First-principles data

We ran PET-OMAD-S (machine-learned potential) on CsCl-type AlRu and found that its unit cell volume (Z = 1) is 26.31 Å³.

When scandium sulfide (Sc2S) [P63/mmc] is calculated with rMS-RPBEl, the conventional cell volume (Z = 2) is 128.8 Å³.

We ran r2SCAN on lithium carbide (LiC) [Immm] and found that its unit cell volume (Z = 4) is 92.80 Å³.

We ran PBE on Si6GeC5 [P31m] and found that its unit cell volume is 143.3 Å³, its number of formula units Z is 1 and its volume per atom is 11.94 Å³.

When ZnPb4S3Se2 [I4mm] is calculated with r2SCAN, the cell volume V is 526.9 Å³ and the number of atoms in the cell is 20.

When Cu3NiCr8Se16 [R3m] is calculated with r2SCAN, the unit cell volume (hexagonal axes, Z = 3) is 1671 Å³.

When cesium tantalum telluride (Cs3Ta2Te6) [Cmmm] is calculated with PBE, the cell volume V (Z = 2) is 983.8 Å³ and the volume per atom is 44.72 Å³.

When ordered Ga0.2In0.8P0.4As0.6 [Imm2] is calculated with LDA, the cell volume is 507.9 Å³, the number of atoms in the cell is 20 and the volume per atom is 25.40 Å³.

We ran optB88-vdW on Pd2Ga intermetallic [Pnma] and found that its unit cell volume is 180.7 Å³ and its number of atoms in the cell is 12.

When Al6AsPS4 [C2/m] is calculated with HSE06, the conventional cell volume (24 atoms) is 407.8 Å³.

When tin lead germanide (SnPbGe2) [P3m1] is calculated with rev-vdW-DF2, the volume of the unit cell (12 atoms) is 386.3 Å³.

When magnesium chromium molybdenum oxide (Mg2CrMoO8) [Amm2] is calculated with PET-OMat-S (machine-learned potential), the cell volume (24 atoms) is 316.2 Å³.

We ran r2SCAN on Au2Ga intermetallic [P21/m] and found that its cell volume (6 atoms) is 110.1 Å³.

When tantalum nitride (Ta8N5) [P4/mmm] is calculated with PBEsol, the volume of the unit cell is 161.2 Å³ and the number of formula units Z is 1.

We ran r2SCAN on KSc11Se16 [R-3m] and found that its conventional cell volume (hexagonal axes) is 2234 Å³, its number of atoms in the cell is 84 and its volume per atom is 26.60 Å³.

When RbH [P63/mmc] is calculated with r2SCAN, the unit-cell volume is 106.3 Å³, the number of formula units Z is 2 and the volume per atom is 26.57 Å³.

When CdHgPb3Se5 [Imm2] is calculated with PBE, the conventional cell volume is 727.5 Å³, the number of formula units Z is 2 and the volume per atom is 36.38 Å³.

When Hf3Se [Cmcm] is calculated with r2SCAN, the volume of the conventional unit cell (Z = 4) is 319.8 Å³.

When rubidium silver sulfide (RbAgS) [I4/mmm] is calculated with PBE, the cell volume (24 atoms) is 909.3 Å³.

When La3CoGa5 intermetallic [P-62m] is calculated with r2SCAN, the unit cell volume is 197.1 Å³ and the number of formula units Z is 1.

When LaOS [Cmce] is calculated with r2SCAN, the volume of the conventional unit cell (24 atoms) is 469.4 Å³.

We ran r2SCAN on TiSi3O8 [P-4m2] and found that its unit cell volume (12 atoms) is 223.0 Å³ and its volume per atom is 18.58 Å³.

When ordered Cd0.5Zn0.5Se [P3m1] is calculated with PBEsol, the unit-cell volume is 101.0 Å³, the number of atoms in the cell is 4 and the volume per atom is 25.24 Å³.

We ran r2SCAN on gallium aluminum phosphide (GaAl3P4) [P-43m] and found that its cell volume V is 164.0 Å³, its number of formula units Z is 1 and its volume per atom is 20.50 Å³.